At the r2SCAN level, NiO₆Ta₂ (P4₂/mnm, tetragonal) shows a net moment per formula unit of 0.00 μB.
According to HISS, TiPdIn (Cmcm) (remark: other calculations of this phase find no net moment) has a magnetic moment per formula unit of 0.96 μB.
At the r2SCAN+rVV10 level, KLiMgS₄Si (I4̄, tetragonal) shows a magnetic moment per formula unit of 0.00 μB.
At the PBEsol level, NaCrTe2 (P-3m1) (remark: other calculations of this phase find no net moment) shows a magnetic moment per formula unit of 3.0 μB.
According to r2SCAN+rVV10, Bi2Zr5S13 (R-3m) has a total spin moment per formula unit of 0.00 μB.
According to r2SCAN, RbYS2 (R-3m) has a total magnetic moment of 0.00 μB per formula unit.
According to PBE, Fe3TlTe3 (P63/m) has a magnetic moment of 6.18 μB per formula unit.
At the PBEsol level, Co₁₀CuPd (Cm, monoclinic) (remark: another spin order may be lower) shows a total magnetic moment of 16.10 μB/formula unit.
According to LDA (VWN), Au₂TiZn (P4/mmm, tetragonal) has a magnetic moment of 0.00 μB/formula unit.
At the r2SCAN+rVV10 level, PtSiSr (P2₁3, cubic) shows a M_tot per f.u. of 0.00 μB.
According to r2SCAN, B₃BiO₆ (I4̄2d, tetragonal) has a total magnetic moment of 0.00 μB/formula unit.
At the v2-sregTM level, IrNi₅ (P6̄2m, hexagonal) shows a magnetic moment of 4.22 μB per formula unit.